DFT results

K3SiF7 in P4/mbm | r²SCAN | electron mass (in the ab plane): 0.55 m_e | electron mass (along c): 0.56 m_e